crystal & symmetry & functional & result \\
\hline
MoCu6 & P-1 & r2SCAN & unit cell volume (Z = 11) 934.8 Å³; volume per atom 12.14 Å³ \\
Sr4TiSnO8 & C2/m & PBEsol & volume of the unit cell (28 atoms) 395.1 Å³ \\